Computed values

| Crystal | Space group | Functional | Result |
|---|---|---|---|
| ruthenium arsenide (RuAs) | #62 | r2SCAN | TN 106 K; mean-field ordering temperature 169 K; asymptotic Curie temperature 81 K; energy span of the magnon dispersion 476 meV |
| Rb2KAgF6 | #87 | r2SCAN | TN 4.7 K; mean-field ordering temperature 6.6 K; asymptotic Curie temperature -6.4 K; energy span of the magnon dispersion 1.8 meV |
| Ti3Zn2Ga2 | #65 | r2SCAN | TN 76 K; mean-field ordering temperature 219 K; asymptotic Curie temperature 173 K; energy span of the magnon dispersion 258 meV; maximum spin-wave velocity 16 km/s; lowest magnon propagation speed 2.3 km/s |